Calculated properties

SrO2 (C2/c), Cl on O's site, in equilibrium with the phases into which the crystal would decompose by r²SCAN with HSE06 band edges => formation energy E_f of the defect with charge 0 for a Fermi level at the top of the valence band 2.22 eV, formation energy E_f of the defect with charge -1 for a Fermi level at the top of the valence band 4.36 eV